Calculated properties

Compound & Space group & Case & Functional & Remark & Surface energy σ [J m⁻²] \\
\hline
YZr2N2 & Immm & (011) slab & r²SCAN & - & 1.92 \\
Ta2GeC & P63/mmc & (10-10) surface & r²SCAN & - & 1.99 \\
D022 VNi3 & I4/mmm & (111) surface, no spin & r²SCAN & - & 2.84 \\
Si4CGe3 & I-42m & (100) surface, 7.9 Å film & HSE06 & doubtful: it includes the strain energy of another functional's geometry & 1.51 \\